HSE06 predicts that SnHg3S4 (space group I-42m) has a unit-cell volume (16 atoms) of 446.1 Å³. PET-MAD-S 1.6 (machine-learned potential) predicts that NbCuO3 (space group C2/m, #12) has a unit-cell volume of 544.8 Å³ and a number of formula units Z of 8. PBEsol predicts that PbSnV6 (space group Pm-3, #200) has a unit-cell volume of 119.7 Å³ and a number of formula units Z of 1. r2SCAN gives MoVSiC3 (space group P3m1, #156) a unit-cell volume (Z = 2) of 138.2 Å³ and a volume per atom of 11.52 Å³. r2SCAN gives HgK2F2 (space group P4/nmm, #129) a unit-cell volume (10 atoms) of 221.5 Å³. PBE0 predicts that BeB2O4 (space group Pna21, #33) has a unit-cell volume of 195.4 Å³, a number of formula units Z of 4 and a volume per atom of 6.980 Å³. r2SCAN+U+rVV10 gives CuRbCsBr4 (space group P21, #4) a unit-cell volume (14 atoms) of 481.2 Å³. LDA gives NbVO4 (space group I-4m2, #119) a unit-cell volume of 139.5 Å³ and a number of atoms in the cell of 12. r2SCAN gives Sn4Co2Mn (space group R-3m, #166) a unit-cell volume (hexagonal axes, 21 atoms) of 352.9 Å³. r2SCAN predicts that K2Fe2AlGaH12 (space group C2) has a unit-cell volume of 374.2 Å³ and a number of atoms in the cell of 36. PET-OMat-S (machine-learned potential) gives CuCoRhTa (space group F-43m, #216) a unit-cell volume of 217.1 Å³ and a number of formula units Z of 4. r2SCAN+rVV10 predicts that VLa2Te4 (space group Pnma, #62) has a unit-cell volume of 870.0 Å³, a number of formula units Z of 4 and a volume per atom of 31.07 Å³. r2SCAN predicts that indium(II) sulfide (InS) (space group I4/mcm, #140) has a unit-cell volume (16 atoms) of 410.1 Å³. r2SCAN predicts that Pd2NiSc4 (space group R-3m, #166) has a unit-cell volume (hexagonal axes) of 402.4 Å³ and a number of atoms in the cell of 21. r2SCAN+rVV10 predicts that Tl2SeS (space group Fmmm, #69) has a unit-cell volume (32 atoms) of 867.5 Å³ and a volume per atom of 27.11 Å³. PBEsol gives Cs2PbO3 (space group Cmcm) a unit-cell volume of 527.0 Å³ and a number of formula units Z of 4. r2SCAN gives MnCuBaS3 (space group Cmcm, #63) a unit-cell volume of 494.4 Å³, a number of formula units Z of 4 and a volume per atom of 20.60 Å³. r2SCAN+rVV10 gives Nd4TlRb3Te8 (space group R-3m, #166) a unit-cell volume (hexagonal axes) of 1830 Å³, a number of atoms in the cell of 48 and a volume per atom of 38.13 Å³. r2SCAN predicts that Nb4Ti (space group C2/m, #12) has a unit-cell volume (Z = 2) of 178.2 Å³. SevenNet-l3i5+D3(BJ) (machine-learned potential) gives cadmium metasilicate (CdSiO3) (space group C2/m, #12) a unit-cell volume (20 atoms) of 241.3 Å³ and a volume per atom of 12.06 Å³. PBEsol predicts that NbTa3O10 (space group Pm, #6) has a unit-cell volume of 241.1 Å³ and a number of formula units Z of 1. r2SCAN predicts that Ir2CoSc3 (space group P-3m1, #164) has a unit-cell volume (12 atoms) of 195.8 Å³ and a volume per atom of 16.32 Å³. r2SCAN+D3(BJ) gives indium metal (In) (space group Pm-3m, #221) a unit-cell volume (1 atom) of 27.17 Å³. PBEsol predicts that Ga2Ni4ZrSc (space group P-6m2, #187) has a unit-cell volume (Z = 1) of 112.6 Å³.